| compound | space group | method | result |
|---|---|---|---|
| ZrSiC2 | P3m1 | revTPSS | volume of the unit cell 53.18 Å³; number of formula units Z 1; volume per atom 13.30 Å³ |
| BaGe3Te2Se2 | Pm | PET-OMat-S (machine-learned potential) | volume of the unit cell 240.9 Å³; number of formula units Z 1 |